Simulation summary

trigonal Li₂SrCaAs₂ (space group P-3m1) by PBEsol -> cell volume V 129.1 Å³, number of formula units Z 1
orthorhombic Be₃SiO₅ (space group Cmc2₁) by r²SCAN -> conventional cell volume 323.6 Å³, number of atoms in the cell 36
rhombohedral Ge₂SnTiO₆ (space group R3m) by MACE-MPA-0 (machine-learned potential) -> volume of the conventional unit cell (hexagonal axes) 403.3 Å³, number of formula units Z 3
rhombohedral LiBiO₃ (lithium bismuthate) (space group R-3c) by PBEsol -> volume of the conventional unit cell (hexagonal axes) 359.8 Å³, number of atoms in the cell 30
FeIn3 (space group P42/mnm) by r²SCAN+rVV10 -> volume of the unit cell 328.2 Å³, number of formula units Z 4
tetragonal CdZnS₂ (space group P-4m2) by Stillinger-Weber (force field) -> unit cell volume 88.63 Å³, number of formula units Z 1
rhombohedral Li₂Mg₂HgCd₅ (space group R-3m) by r²SCAN -> unit cell volume (hexagonal axes) 595.2 Å³, number of formula units Z 3, volume per atom 19.84 Å³
monoclinic C₆H₆IAs (space group P2₁/m) by HSE06+D3 -> unit cell volume 404.5 Å³, number of formula units Z 2
triclinic Cd₇Zn₈GeSe₈S₈ (space group P1) by r²SCAN -> unit cell volume (Z = 1) 765.8 Å³
tetragonal LaAg₃Si (space group I4mm) by HSE06 -> volume of the unit cell 215.4 Å³, number of formula units Z 2
trigonal CsCdBiBr₆ (space group P312) by SOGGA -> unit cell volume (9 atoms) 362.8 Å³, volume per atom 40.31 Å³
antifluorite diberyllium boride by HSE06+D3 -> cell volume 91.08 Å³, number of atoms in the cell 12, volume per atom 7.590 Å³